DFT results

Task: estimate the MACE-MPA-0 (machine-learned potential) result for Ni2GeSi [Pmc2_1].
Answer: unit-cell volume 102.9 Å³ and number of formula units Z 2

Task: estimate the DFT (LDA) result for B2 NiAl [Pm-3m].
Answer: unit cell volume 22.79 Å³, number of atoms in the cell 2 and volume per atom 11.39 Å³

Task: estimate the DFT (LDA) result for TaSi2 [I4/mmm].
Answer: unit cell volume 85.54 Å³ and number of formula units Z 2

Q: What does DFT (PBEsol) give for Hf2Nb3N5 [R-3m]?
A: The unit cell volume (hexagonal axes, 30 atoms) is 326.0 Å³ and the volume per atom is 10.87 Å³.